DFT results

| formula | symmetry | method | remark | result |
|---|---|---|---|---|
| VFe4AlGe2 | R-3m | r²SCAN | - | unit cell volume (hexagonal axes, Z = 3) 270.7 Å³ |
| SrYScTe4 | Pnma | r2SCAN+rVV10 | - | unit cell volume (28 atoms) 906.1 Å³; volume per atom 32.36 Å³ |
| I1 La2 Ni2 | P6̄m2 | r²SCAN | - | cell volume V 130.6 Å³; number of formula units Z 1 |
| cubic silver niobate | - | AM05 | - | cell volume V 62.04 Å³; number of atoms in the cell 5; volume per atom 12.41 Å³ |
| Au1 Pd1 Sn8 | C222 | PBE | - | unit cell volume (Z = 2) 520.4 Å³ |
| SnSiO4 | F-43m | HSE06 | doubtful: the cell isn't fully relaxed | unit cell volume 530.4 Å³; number of formula units Z 4 |
| Sc2SnSb | R-3m | MACE-MPA-0 (machine-learned potential) | - | unit-cell volume (hexagonal axes) 305.1 Å³; number of atoms in the cell 12 |
| lithium niobate | C2/c | r²SCAN | - | volume of the unit cell (Z = 8) 478.3 Å³ |
| Li2GeF6 | P-31m | revTPSS | - | unit-cell volume (9 atoms) 89.19 Å³ |
| tin(II) bromide | Pnma | LDA | - | volume of the conventional unit cell (12 atoms) 346.2 Å³ |
| CoSnAl2 | Cmcm | HSE06 | - | cell volume 251.8 Å³; number of formula units Z 4; volume per atom 15.74 Å³ |
| Ge1 In1 Se1 | R3̄m | HSE06+D3 | - | conventional cell volume (hexagonal axes, 18 atoms) 473.2 Å³ |
| B1 Mg2 O5 Sc1 | Cm | r²SCAN | - | volume of the conventional unit cell (Z = 4) 362.5 Å³ |
| ordered Rb₀.₅Cs₀.₅YS₂ | P6̄m2 | HSE06 | - | unit cell volume (8 atoms) 225.2 Å³ |
| niobium diphosphide | C2/m | PET-OMAD-S (machine-learned potential) | - | cell volume V (Z = 4) 187.7 Å³ |
| Al1 O2 Tl1 | Fd3̄m | PET-MAD-S 1.6 (machine-learned potential) | - | cell volume V (32 atoms) 511.9 Å³ |
| SnSi4C5 | Imm2 | PET-OMAD-S (machine-learned potential) | - | cell volume 226.0 Å³; number of formula units Z 2 |
| In1 Mn1 Sn1 | P4/nmm | HSE06 | - | unit cell volume 139.7 Å³; number of formula units Z 2 |
| Cs1 Se2 Y1 | R3̄m | PET-OMat-S+D3(BJ) (machine-learned potential) | - | unit cell volume (hexagonal axes) 380.4 Å³; number of formula units Z 3 |
| tantalum arsenide | Cmcm | PBEsol | - | volume of the unit cell 399.6 Å³; number of formula units Z 12 |
| Al1 N4 Sc2 Y1 | Cm | PET-OMat-S (machine-learned potential) | - | conventional cell volume 187.8 Å³; number of atoms in the cell 16 |
| cadmium tellurite | Pnma | r2SCAN+rVV10 | - | volume of the unit cell (20 atoms) 281.0 Å³ |
| Cs1 I1 K1 Sn1 | I4̄2m | r2SCAN+rVV10 | - | volume of the conventional unit cell (Z = 8) 1706 Å³ |
| B2 Ga1 Pb1 Y6 | P4/mmm | PET-OMAD-S (machine-learned potential) | - | cell volume V (10 atoms) 242.9 Å³ |
| Ag2 Cu1 | Fmmm | MACE-MPA-0 (machine-learned potential) | doubtful: the cells may differ in a second way, such as a distortion that only some of them made, so their differences needn't come from the stated change | volume of the conventional unit cell (Z = 4) 192.5 Å³ |
| Cs2TlRuF6 | Fm-3m | r²SCAN | - | unit cell volume 799.2 Å³; number of formula units Z 4; volume per atom 19.98 Å³ |
| B1 Sb3 Ti5 | P6₃/mcm | r²SCAN | - | conventional cell volume 302.2 Å³; number of atoms in the cell 18 |
| CdCl₂·H₂O | Pnma | r2SCAN+rVV10 | - | cell volume V 384.0 Å³; number of formula units Z 4 |
| F1 O10 Sb2 Ta3 | R3 | r2SCAN+rVV10 | - | unit-cell volume (hexagonal axes, Z = 3) 717.6 Å³; volume per atom 14.95 Å³ |
| NaCaGeTeSe2 | C2/m | r2SCAN+rVV10 | - | conventional cell volume 672.2 Å³; number of atoms in the cell 24 |
| I4 La3 Na1 | P3̄m1 | r²SCAN | - | unit cell volume 265.6 Å³; number of formula units Z 1 |
| ScNbS4 | P2/c | PBEsol | - | volume of the unit cell 244.8 Å³; number of formula units Z 2 |